Task: estimate the DFT-r2SCAN result for monoclinic Cu₃PSe₃S [Cm] (calculated at 300 K).
Answer: cubic forces at classical thermal displacements percent of harmonic 23, four phonon percent of heat carrying phonons scattering 12 and tunnelling percent of conductivity 4

Q: What does DFT-r2SCAN give for orthorhombic ZrPtSi [Pnma]?
A: The mean phonon frequency (Zr) is 180 cm-1, the mean phonon frequency (Pt) is 112 cm-1 and the mean phonon frequency (Si) is 333 cm-1.

Q: What does DFT-r2SCAN give for MnNi5As [P4/mmm]?
A: The field gradient Vzz (Mn) is -0.65 ×10²¹ V/m², the field gradient's asymmetry (Mn) is 0.00, the quadrupole coupling size (Mn) is 5.15 MHz, the highest NQR line (Mn) is 1.54 MHz, the field gradient Vzz (As) is 3.25 ×10²¹ V/m² and the field gradient's asymmetry (As) is 0.00.

Task: estimate the DFT-r2SCAN result for La2Pd4InGa [P-3m1].
Answer: mean Bader basin volume (La) 21.9 Å³, mean Bader basin volume (Pd) 22.0 Å³, mean Bader basin volume (In) 20.7 Å³ and mean Bader basin volume (Ga) 18.5 Å³